Simulation summary

At the r2SCAN level, Ga2TiO5 (Pnma) shows a unit cell volume (Z = 4) of 391.4 Å³.

According to r²SCAN+rVV10, Sn2Se3S (P-1) has a cell volume of 311.8 Å³ and a number of formula units Z of 2.